When negative charge carriers (e⁻) in monoclinic Li4Ba3Sn8 (space group C2/m) is calculated with r2SCAN + SOC (remark: The undoped crystal's own electrons and holes change the coefficient by 10 μV/K or more up to 10²⁰ per cm³ at 300 K, up to 10²¹ at 600 K and up to 10²¹ at 900 K, and the second set's often at heavier doping and lower temperature too. Those values hang on the overlap, and on giving electrons and holes the same relaxation time. r2SCAN can close a real gap. HSE06 gives these bands no gap), the thermopower at 600 K for a doping level of 1e+18 cm⁻³ is -45 μV K⁻¹, the thermopower at 600 K for a doping level of 1e+19 cm⁻³ is -45 μV K⁻¹, the thermopower at 600 K for a doping level of 1e+20 cm⁻³ is -46 μV K⁻¹ and the thermopower at 600 K for a doping level of 1e+21 cm⁻³ is -25 μV K⁻¹.
We ran r2SCAN + SOC on monoclinic Y4C7 (space group P2_1/c) (remark: The undoped crystal's own electrons and holes change the coefficient by 10 μV/K or more up to 10¹⁹ per cm³ at 300 K, up to 10²⁰ at 600 K and up to 10²⁰ at 900 K, and the second set's often at heavier doping and lower temperature too. Those values, of which some even have their sign reversed, hang on the gap, and on giving electrons and holes the same relaxation time. r2SCAN usually makes a gap too narrow. HSE06 gives these bands a gap of 0.33 eV) and found that its 300 K thermoelectric power (TEP) without doping is -57 μV K⁻¹, its 600 K thermoelectric power (TEP) without doping is -44 μV K⁻¹ and its 900 K thermoelectric power (TEP) without doping is -46 μV K⁻¹.
We ran r2SCAN+rVV10 on cubic Mg3ZnSe4 (space group P-43m) and found that its effective mass of electrons is 0.20 m_e.
When Mg2Pt3O8 (space group P63mc) is calculated with r2SCANh, the magnetic moment is 0.0 μ_B/atom.
We ran a fit to the RPA's screening (on r2SCAN's bands) on SnO (space group Cmce) and found that its range-separation parameter is 1.26 Å⁻¹.
When zinc-blende cadmium(II) selenide is calculated with HSEsol, the a-axis length is 6.070 Å. Experiment gives it a = 6.05 Å (β (cubic)).
When C2/m SrBi2O4(100) on Cmcm Ta3N5(001) is calculated with r2SCAN+rVV10 with HSE06 band edges, the valence band offset ΔE_v (positive if lower in the substrate) is -2.10 eV and the conduction band offset ΔE_c (positive if lower in the substrate) is -0.80 eV.
We ran HSE06 + SOC on the CdTe0.6875S0.3125/AlSb heterojunction, strained to AlSb (110) and found that its valence band offset ΔE_v (positive if lower in the second layer) is -0.520 eV, its computed band gap of the first layer is 1.13 eV and its computed band gap of the second layer is 1.54 eV.
We ran DFT-r2SCAN on cubic MnRuRhZn (space group F-43m) and found that its wavelength of the dip in R(λ) is 460 nm and its R_min at the reflectivity dip is 55 %.
We ran r2SCAN with HSE06 band edges on the AlSb (110)–TaN interface (remark: this method failed a lab check: a barrier's change between two contacts on one III–V crystal; this method failed a lab check: a barrier's change between two nitrides or other such compounds on Si or Ge) and found that its Schottky barrier height for electrons is 1.33 eV and its Schottky barrier height for holes is 0.243 eV.
When trigonal LiBaCoH6 (space group P312) is calculated with DFT-HSE06, the computed E_g (direct) is 3.74 eV and the computed band-gap energy (incl. SOC) is 3.27 eV.
When RhInSn2 (space group Cmcm) is calculated with DFT-r2SCAN, the imaginary part of the interband dielectric function at 0.5 eV is 38, the imaginary part of the interband dielectric function at 0.75 eV is 37, the imaginary part of the interband dielectric function at 1 eV is 39, the imaginary part of the interband dielectric function at 1.25 eV is 43, the imaginary part of the interband dielectric function at 1.5 eV is 35 and the imaginary part of the interband dielectric function at 2 eV is 28.
We ran r2SCAN+rVV10 on triclinic RbTlZn2Cl8 (space group P-1) and found that its E_form is -1.4 eV/atom.
When orthorhombic GaSnON (space group Pca2_1) (at a temperature of 300 K) is calculated with r2SCAN+rVV10, the frequency ω at which the normalized cumulative κ_L of 100 nm grains reaches 50% is 66 cm⁻¹ and the frequency ω at which the normalized cumulative κ_L of 100 nm grains reaches 90% is 198 cm⁻¹.
We ran r2SCAN with HSE06 band edges on a Cl_O center in orthorhombic La2Ta3O8S2 (space group Pnnm) (Wyckoff site 8h, x = 0.06, y = 0.4, z = 0.26, growth conditions giving the lowest defect formation energy) (remark: further charges may be stable) and found that its formation energy with the Fermi level at midgap is 2.34 eV.
We ran DFT-r2SCAN on monoclinic LaNiPtSn2 (space group P2_1/m) and found that its occupation n_5d per La atom is 2.1, its barycentre of the filled part of the La 5d band referenced to the Fermi energy is -2.50 eV, its occupation n_4f per La atom is 0.2, its barycentre of the filled part of the La 4f band referenced to the Fermi energy is -1.73 eV, its occupation n_3d per Ni atom is 8.9 and its barycentre of the filled part of the Ni 3d band referenced to the Fermi energy is -1.73 eV.
When rhombohedral Hf2Ru3Sb2 (space group R3m) (at a temperature of 300 K) is calculated with DFT-r2SCAN, the κ_lat is 10 W/(m K), the κ_lat without phonon-isotope scattering is 11 W/(m K), the lattice thermal conductivity at a grain size of 100 nm is 6.4 W/(m K), the thermal diffusivity due to phonons is 4.7 mm²/s, the C_V per unit volume is 2.17 MJ/(m³ K) and the anharmonic linewidth/frequency (heat-capacity-weighted, %) is 0.47.
We ran DFT-r2SCAN on tetragonal LaIrAs (space group I4_1md) and found that its principal component of the electric field gradient at the lanthanum site is 2.38 ×10²¹ V/m², its η_Q(La) is 0.60, its magnitude of the La quadrupole coupling constant is 11.9 MHz, its frequency of the uppermost La NQR line is 2.45 MHz, its principal component of the electric field gradient at the arsenic site is -1.98 ×10²¹ V/m² and its η_Q(As) is 0.04.
When orthorhombic Sc3Cu4Si4 (space group Immm) is calculated with DFT-r2SCAN, the ħω_p (r²SCAN) is 3.17 eV, the line resistivity at 8 nm linewidth and 300 K (square cross-section, r2SCAN) is 31.8 μΩ·cm, the phonon contribution to the resistivity at 77 K (Ziman formula, r2SCAN meta-GGA) is 1.90 μΩ·cm, the electron transport lifetime τ_tr at 300 K (Drude model, r2SCAN) is 29.4 fs, the r2SCAN relative temperature coefficient of the electron-phonon resistivity, d(ln ρ)/dT, at 300 K is 0.391 % per K and the maximum-to-minimum directional resistivity ratio from the r²SCAN functional is 2.47.
We ran DFT-r2SCAN on orthorhombic BaLaZn4 (space group Imm2) and found that its wavelength of the dip in R(λ) is 660 nm and its R_min at the reflectivity dip is 60 %.
When monoclinic Ba3Pb(SO4)4 (space group Pm) is calculated with DFT-r2SCAN, the elastic constant C46 is 2.3 GPa.
When interstitial Li in Li5TlO4 (space group P42/nmc) is calculated with DD-RSH-CAM (remark: further charges may be stable), the (+1/0) charge transition level above the VBM is 4.37 eV and the donor ionization energy (+1/0) is 0.51 eV.
When monoclinic KOH·H2O (space group P2_1/c) is calculated with DFT-r2SCAN, the phonon free energy at 50 K is 178 meV/atom, the phonon free energy at 100 K is 176 meV/atom, the phonon free energy at 200 K is 166 meV/atom, the phonon free energy at 298 K is 151 meV/atom, the phonon free energy at 600 K is 80 meV/atom and the phonon free energy at 1000 K is -57 meV/atom.
When tetragonal Ca4ScSe5 (space group I4/mmm) is calculated with r2SCAN+rVV10, the reflectance (λ = 450 nm) is 18 %, the reflectance (λ = 550 nm) is 15 %, the reflectance (λ = 633 nm) is 12 % and the reflectance (λ = 650 nm) is 12 %.
We ran r2SCAN+U on a neutral Mn vacancy in CaMn7O12 (space group Im-3) (site 8c at 0.25 0.25 0.25, Mn-rich) and found that its formation energy is 4.9 eV.
When tetragonal MnCo5Al4(110) (space group P4/mmm) (outermost layer MnCo5Al4, subsurface MnCo5Al4) is calculated with DFT-r2SCAN, the surface energy γ is 2.3 J m⁻².
When monoclinic Cs3TlNp2Se6 (space group C2/m) is calculated with r2SCAN+rVV10, the occupation n_5f per Np atom is 3.9, the DOS-weighted average of E − E_VBM over occupied Np 5f states is -1.21 eV, the occupation n_4p per Se atom is 4.7 and the DOS-weighted average of E − E_VBM over occupied Se 4p states is -2.01 eV.
When tetragonal Cu6TiMoSe8 (space group P-42m) is calculated with DFT-r2SCAN (remark: may be too low, without LO-TO splitting), the phonon cutoff frequency is 347 cm⁻¹.
We ran DFT-r2SCAN on hexagonal Ti6FeTe2 (space group P-62m) and found that its magnetic moment is 0.0 μ_B/atom.
When monoclinic La6SiSb2Se3 (space group C2/m) is calculated with r2SCAN+rVV10, the barycentre of the filled part of the Sb 5s band referenced to the Fermi energy is -9.12 eV, the occupation n_5p per Sb atom is 3.7, the barycentre of the filled part of the Sb 5p band referenced to the Fermi energy is -2.26 eV, the occupation n_4p per Se atom is 4.5 and the barycentre of the filled part of the Se 4p band referenced to the Fermi energy is -4.08 eV.
When hexagonal Zr6SnO2F22 (space group P6_3mc) is calculated with r2SCAN + SOC, the valence-band spin splitting Δ_v is 0.00 meV and the conduction band spin-splitting energy is 0.00 meV.
We ran DFT-r2SCAN on tetragonal VCrIr2 (space group P4/mmm) and found that its compression modulus is 266 GPa.